Simulation summary

formula; space group; case; method; remark; result
rhombohedral Sn₂Ru₃Ta₂; R3m; -; DFT (r2SCAN); -; "one-dimensional r.m.s. amplitude of vibration of tantalum atoms at 0 K 0.028 Å; one-dimensional r.m.s. amplitude of vibration of ruthenium atoms at 0 K 0.031 Å; one-dimensional r.m.s. amplitude of vibration of tin atoms at 0 K 0.032 Å"
Ca3In4Sn; Cmcm; -; DFT (r2SCAN); -; "real part of the dielectric function at 633 nm 3.1; imaginary relative permittivity (2nk) at 633 nm 28"
trigonal V₂YK₃O₈; P3̄m1; electron carriers; HSE06 with spin–orbit coupling; -; "maximum S²σ/τ at 300 K 9.8 ×10¹⁰ W/(m K² s); maximum S²σ/τ at 600 K 23 ×10¹⁰ W/(m K² s); maximum S²σ/τ at 900 K 30 ×10¹⁰ W/(m K² s)"
monoclinic CdNa₂SiSeTe₃; Cm; -; DFT-PBEsol; -; bulk modulus K 23 GPa
Mg3AgZn2; Cmmm; -; DFT (r2SCAN); -; "reflectance at a wavelength of 450 nm 83 %; reflectance at a wavelength of 550 nm 84 %; reflectance at a wavelength of 633 nm 87 %; reflectance at a wavelength of 650 nm 87 %"
orthorhombic GaCaRbF₆; Imma; -; r2SCAN shifted to the HSE06 gap; -; "refractive index for 589 nm light polarised parallel to the a-axis 1.43; refractive index along the b axis at 589 nm 1.44; refractive index n in the crystallographic c direction at λ = 589 nm 1.43"
Cr2HfS4; C2/m; at 300 K; DFT (r2SCAN); -; "median mean free path of heat carriers 28 nm; median v_g of heat-carrying phonons 2.7 km s⁻¹; median relaxation time of heat-carrying phonons 9.0 ps"
melt-quenched amorphous B₃₉C₂₂N₃₉ (2.855 g/cc); -; -; r2SCAN with HSE06's shift; "a learned potential made the glass; this method failed a lab check: refractive index"; real part of the refractive index at 633 nm 2.498
tetragonal Co₂MgY₂; P4/mbm; -; DFT (r2SCAN); -; net magnetization 0.00 Bohr magnetons per atom
cubic Zn₂Pu; Fd3̄m; -; DFT (r2SCAN); metallic, and in good metals electrons carry most of the heat; "ratio of bulk to shear moduli (K/G) 1.70; longitudinal wave velocity 3.36 km s⁻¹; transverse elastic wave velocity v_t 1.93 km s⁻¹; Debye velocity 2.14 km s⁻¹; Debye characteristic temperature 240 K; κ_L,min 0.57 W/(m·K)"
hexagonal PdEuP; P6₃/mmc; -; DFT (r2SCAN); -; "√⟨u_c²⟩ of Eu at 298 K 0.087 Å; rms displacement of Eu perpendicular to c at 298 K 0.091 Å; √⟨u_c²⟩ of Pd at 298 K 0.097 Å; rms displacement of Pd perpendicular to c at 298 K 0.083 Å; √⟨u_c²⟩ of P at 298 K 0.113 Å; rms displacement of P perpendicular to c at 298 K 0.082 Å"
tetragonal AuPd₇P₂; I4/mmm; -; DFT (r2SCAN); -; "real part of the dielectric function at 633 nm -4.1; imaginary relative permittivity (2nk) at 633 nm 14"